Simulation summary

According to r2SCAN, La2AgCuO2Te2 (P-4m2) has a static dielectric constant κ of 21.0. According to HSE06+SOC, electrons in BaLa2O4 (Pnma) has a peak relaxation-time-normalized power factor at 300 K of 4.0 ×10¹⁰ W/(m K² s), a peak relaxation-time-normalized power factor at 600 K of 11 ×10¹⁰ W/(m K² s) and a peak relaxation-time-normalized power factor at 900 K of 18 ×10¹⁰ W/(m K² s). According to r2SCAN, Ga2SiS (I-42d) has an average volume per atom of 21.5 A^3/atom. At the r2SCAN level, Mo5SiP2 (Immm) shows a wavelength of the reflectance dip of 540 nm and a reflectance at the dip of 49 %. According to r²SCAN+SOC, SnCa2BaBr8 (P2/m) has a spin splitting of the valence band of 0.00 meV, a spin-splitting parameter α of the valence band of 0.00 eV Å, a SOC-induced conduction-band spin splitting of 0.00 meV and a coefficient α of the linear-in-k spin splitting in the conduction band of 0.00 eV Å. At the HSE06 level, Ir4TaMg3 (P4/mmm) shows an electronic density of states near the Fermi level (within about 0.2 eV) of 0.172 states/eV per atom. According to HSE06, CrKFr2F6 (Fm-3m) has a computed direct gap E_g^dir of 5.92 eV and a computed E_g (with SOC) of 5.84 eV. At the HSE06 level, Ti2Sm2O5S2 (I4/mmm) shows an optical dielectric constant of 5.64, a refractive index (RI) of 2.37, a refractive index anisotropy (Δn) of 0.011, a reflectance in the transparent region below the gap of 0.166 and an electronic polarizability of 24.4 Å³ per formula unit. At the r2SCAN level, Co3FeSi4 (R3) shows a second-order elastic constant C11 of 408 GPa, a second-order elastic constant C12 of 131 GPa, a second-order elastic constant C13 of 127 GPa, a second-order elastic constant C33 of 410 GPa, a second-order elastic constant C44 of 134 GPa and a second-order elastic constant C14 of -7.7 GPa. According to r2SCAN, Gd2Si2O7 (P21/c) has a second-order elastic constant C46 of 15.0 GPa. According to r2SCAN, Co7Cr (P-6m2) has an elastic shear modulus of 102 GPa, a Young's modulus of 261 GPa, a Poisson's ratio (μ) of 0.28, a density ρ of 8.88 g/cm³, an incompressibility K of 199 GPa and a universal anisotropy index A^U of 0.17. At the r2SCAN level, Mo3Mn2C (P4132) shows an average volume per atom of 13.3 A^3/atom. At the r2SCAN level, Al5Co4Ti (P4/mmm) shows an average volume per atom of 12.3 A^3/atom. At the r²SCAN+rVV10 level, the TiSe2/1L-GaSe junction shows a work per unit area to rigidly separate the interface of 0.236 J/m^2, an interfacial separation d_int of 3.468 angstrom, a work function Φ of the contact of 5.514 eV and a change in E_vac after adding the 2D layer of -0.181 eV. At the HSE06+SOC level, CaBaGe (Pnma) shows an intrinsic thermopower at 600 K with a scattering rate proportional to the density of states of -566 μV/K and an intrinsic thermopower at 900 K with a scattering rate proportional to the density of states of -376 μV/K. At the r2SCAN level, LaFe2As2 (I4/mmm) shows a fractional change in magnetic moment per fractional change in volume of 0.63 and an incompressibility K of 85.8 GPa. According to r2SCAN, SrCa2MgF8 (P2/m) has a static dielectric constant κ of 11.5. According to the RPA on the volume (on r²SCAN's orbitals), GaCuLa2 (Pmmn) has a RPA equilibrium volume of 25.09 A^3/atom. At the HSE06 level, Y2TeO6 (P321) shows a computed band gap of 5.20 eV. At the r²SCAN+rVV10 with HSE06 band edges level, a substitutional oxygen impurity at the bromine site in HgCuSeBr (Pmma) (site 2e at 0.25 0 0.49, in equilibrium with the phases into which the crystal would decompose) (remark: further charges may be stable) shows a defect formation energy ΔH_D,q (q = +1, E_F = E_V) of 2.71 eV, a defect formation energy ΔH_D,q (q = 0, E_F = E_V) of 1.76 eV and a defect formation energy ΔH_D,q (q = -1, E_F = E_V) of 2.21 eV. According to r2SCAN, EuCuTeF (P4/nmm) has an average volume per atom of 20.2 A^3/atom. At the PBEsol+DMFT at 600 K with a fixed double counting level, Fe10Mo2Tb (Immm) (double counting: fixed, kelvin: 600) (remark: 4f levels left out) shows a smaller of the magnetic-ion shares of the valence and conduction band edge states in DMFT, taken as 0 when no gap exists or a wide band sets it of 0.00 %. According to r²SCAN+SOC, Ag3CrO4F (P-43m) (remark: The undoped crystal's own electrons and holes change the coefficient by 10 μV/K or more up to 10¹⁸ per cm³ at 900 K, and the second set's often at heavier doping and lower temperature too. Those values hang on the gap, and on giving electrons and holes the same relaxation time. r2SCAN usually makes a gap too narrow. HSE06 gives these bands a gap of 2.45 eV) has a Seebeck coefficient S of the undoped material at 900 K of 252 μV/K. At the r²SCAN+rVV10 with HSE06 band edges level, Cl on S's site in ottemannite Sn2S3 (Pnma) (site 4c at 0.28 0.25 0.71, in the growth that favours it most) (remark: further charges may be stable) shows a formation energy with the Fermi level at midgap of 0.45 eV. According to r²SCAN+U+rVV10, MnNaI4 (C2/m) has a resistivity × MFP, worst axis of 246 ×10⁻¹⁶ Ω m² and a degree of transport spin polarisation of 97 %. At the r2SCAN level, HfLaP2 (R-3m) shows a basal-plane ρ_e-ph at 300 K of 18.53 μΩ cm, a c-axis electron-phonon resistivity at 300 K of 19.72 μΩ cm, an electron-phonon coupling parameter of 0.321 and a mean free path of electrons at 300 K of 8.765 nm. According to r2SCAN, Ca3Rh8B6 (Fmmm) has an unscreened Drude plasma energy of 3.37 eV, a smallest principal value of unscreened ħω_p of 3.21 eV, a lowest plasmon frequency of 12.23 eV, a solar absorptance of an opaque sample of 49 %, a fraction of daylight transmitted by a 10-nm-thick film of 29 % and a hyperbolic window width of 0.00 eV. According to PBEsol, a substitutional cadmium impurity at the titanium site in L12 Pt3Ti (1 in 8) (remark: doubtful) has an energy of substitution of 1.59 eV. According to r2SCAN, Ca2Pt (Fm-3m) has an average volume per atom of 27.8 A^3/atom. According to r2SCAN, WPbF6 (R-3) (remark: without LO-TO splitting) has an ω_max(Γ) of 568 cm^-1. According to HSE06, InSrP (P4/nmm) has a computed band gap of 0.00 eV. At the r2SCAN level, Au3Ag8 (C2/m) shows a D(E_F) of 0.26 per eV per atom.